| crystal | space group | system | functional | result |
|---|---|---|---|---|
| CsTlO2 | R-3m | -2.25% (0001) biaxial strain | DFT (r2SCAN) | lowest Γ-point phonon frequency excluding acoustic modes (imaginary reported as negative) 52.28 1/cm; mean electronic dielectric constant ε∞ 4.990; directionally averaged long-wavelength refractive index 2.234 |
| TiW3 | P4/mmm | - | HISS | lowest Γ-point phonon frequency excluding acoustic modes (imaginary reported as negative) 151.7 1/cm |
| Ag2ThBr6 | P-31m | - | MACE-MPA-0+D3(BJ) (machine-learned potential) | lowest Γ-point phonon frequency excluding acoustic modes (imaginary reported as negative) 17.53 1/cm |
| Zr2N2Se | P63/mmc | at 4 GPa | DFT (r2SCAN) | lowest Γ-point phonon frequency excluding acoustic modes (imaginary reported as negative) 76.72 1/cm |
| RuPd5GeSi2 | Amm2 | - | DFT (PBEsol) | lowest Γ-point phonon frequency excluding acoustic modes (imaginary reported as negative) 31.84 1/cm |
| MgScGe2 | P4/mmm | - | AM05 | lowest Γ-point phonon frequency excluding acoustic modes (imaginary reported as negative) 127.1 1/cm |
| Cu2ZnHfS2Te2 | Fmm2 | P = 4 GPa | DFT (r2SCAN) | lowest Γ-point phonon frequency excluding acoustic modes (imaginary reported as negative) -27.54 1/cm |
| NbNiCuIn | F-43m | - | DFT (r2SCAN) | lowest Γ-point phonon frequency excluding acoustic modes (imaginary reported as negative) 134.8 1/cm |
| Cs2USe4 | I4/mmm | - | DFT (PBEsol) | lowest Γ-point phonon frequency excluding acoustic modes (imaginary reported as negative) 43.15 1/cm |
| Ta2WSiC4 | P3m1 | - | DFT (r2SCAN) | lowest Γ-point phonon frequency excluding acoustic modes (imaginary reported as negative) 59.56 1/cm |
| In2AlBSb4 | Amm2 | - | PET-OMat-S (machine-learned potential) | lowest Γ-point phonon frequency excluding acoustic modes (imaginary reported as negative) 29.58 1/cm |
| Ca2CuS3 | Immm | - | DFT (PBEsol) | lowest Γ-point phonon frequency excluding acoustic modes (imaginary reported as negative) 79.78 1/cm |